DFT results

Q: What does r2SCAN give for Y2Mn4Co3C3 (space group #15)?
A: The energy above hull is 190 meV/atom, the cohesive energy is 4.98 eV/atom, the states at Fermi level is 0.39 per eV per atom, the unenhanced Sommerfeld coefficient is 10.9 mJ/(mol K²) and the density is 6.78 g/cm³.

Q: What does r2SCAN give for YbGa2Ge3 (space group #36)?
A: The energy above hull is 0.0 meV/atom, the cohesive energy is 3.58 eV/atom, the states at Fermi level is 0.18 per eV per atom, the unenhanced Sommerfeld coefficient is 2.58 mJ/(mol K²), the density is 6.86 g/cm³ and the formation energy with spin-orbit coupling is -0.353 eV/atom.

Task: estimate the r2SCAN result for DyCo2B2 (space group #139).
Answer: energy above hull 0.0 meV/atom, states at Fermi level 0.28 per eV per atom, unenhanced Sommerfeld coefficient 3.30 mJ/(mol K²) and density 8.61 g/cm³

Q: What does r2SCAN give for Hf4SiN3 (space group #194)?
A: The energy above hull is 126 meV/atom, the cohesive energy is 7.09 eV/atom, the states at Fermi level is 0.35 per eV per atom, the unenhanced Sommerfeld coefficient is 6.64 mJ/(mol K²), the density is 12.35 g/cm³ and the formation energy with spin-orbit coupling is -1.524 eV/atom.

Q: What does PBEsol give for CaMg3 (space group Fm-3m)?
A: The lowest optical phonon at the zone centre (negative if imaginary) is 166.1 cm⁻¹, the mean linear thermal expansion coefficient at 300 K is 24.98 10⁻⁶/K, the mean Grüneisen parameter at 300 K is 1.515, the heat capacity at constant pressure at 300 K is 99.40 J/(mol K) and the entropy at 298.15 K is 138.12 J/(mol K).

Q: What does r2SCAN give for Y3PdO (space group #63)?
A: The energy above hull is 59 meV/atom, the cohesive energy is 5.47 eV/atom, the states at Fermi level is 0.73 per eV per atom, the unenhanced Sommerfeld coefficient is 8.60 mJ/(mol K²) and the density is 6.22 g/cm³.

Q: What does r2SCAN give for Bi4Ru2O11 (space group #2)?
A: The vibrational entropy (50 K) is 46 J/(mol K), the vibrational entropy (100 K) is 128 J/(mol K), the vibrational entropy (200 K) is 286 J/(mol K), the vibrational entropy (298 K) is 413 J/(mol K), the vibrational entropy (600 K) is 677 J/(mol K) and the vibrational entropy (1000 K) is 886 J/(mol K).

Task: estimate the PET-OMAD-S (machine-learned potential) result for Ag3Al (space group #187).
Answer: entropy at 298.15 K 156.60 J/(mol K)

Task: estimate the r2SCAN+rVV10 result for amorphous InZnHfOx (In:Zn:Hf = 76:18:6) (remark: a learned potential made the glass).
Answer: vibrational entropy at 300 K 2.72 k_B per atom and zero-point energy 59.5 meV/atom

Task: estimate the r2SCAN result for Y4PSe3 (space group #139).
Answer: energy above hull 17 meV/atom, cohesive energy 5.46 eV/atom, states at Fermi level 0.37 per eV per atom, unenhanced Sommerfeld coefficient 6.96 mJ/(mol K²) and density 5.47 g/cm³

Task: estimate the PBEsol+DMFT result for NiSiGe (space group Pmn21) (on the lattice of PtSiGe).
Answer: electronic heat capacity coefficient γ 3.450 mJ/(mol K²)

Task: estimate the a learned potential, quasi-harmonic to first order, at constant pressure, without any electrons' part, on a structure that the potential relaxed and DFT didn't result for V3Co2BeN (space group Fd-3m).
Answer: heat capacity at constant pressure at 300 K by a learned potential 144.9 J/(mol K)

When Np (Pnma) is measured, the Sommerfeld coefficient is 12.4 mJ/(mol K²).
Q: What does r2SCAN give for Np (space group #62)?
A: The superconducting gap is 0.15 meV, the gap spread is 48 %, the London penetration depth is 96 nm, the coherence length is 130 nm, the Sommerfeld coefficient with phonon enhancement is 7.6 mJ/(K² mol of formula units) and the states of both spins at Fermi level is 2.15 per eV per atom.

Q: What does PBEsol+DMFT give for Ni4In3 (space group #139)?
A: The electronic heat capacity coefficient γ is 14.847 mJ/(mol K²).

Q: What does r2SCAN give for VZnGa2 (space group #119)?
A: The energy above hull is 87 meV/atom, the cohesive energy is 3.11 eV/atom, the states at Fermi level is 0.34 per eV per atom, the unenhanced Sommerfeld coefficient is 3.20 mJ/(mol K²) and the density is 7.37 g/cm³.

Task: estimate the r2SCAN+rVV10 result for Ce4FeBi2 (space group #139).
Answer: energy above hull 0.0 meV/atom, cohesive energy 4.58 eV/atom, states at Fermi level 0.82 per eV per atom, unenhanced Sommerfeld coefficient 13.44 mJ/(mol K²), density 8.43 g/cm³ and formation energy with spin-orbit coupling -0.651 eV/atom